DFT results

We ran DFT (r2SCAN) on Cd2Zn2Te3Se (C2) and found that its E$_{form}$ is -0.61 eV per atom.

When TaFeAgO$_6$ (P312, trigonal) is calculated with MACE-MPA-0 (machine-learned potential) (remark: without LO-TO splitting), the ω$_{max}$(Γ) is 646 cm-1.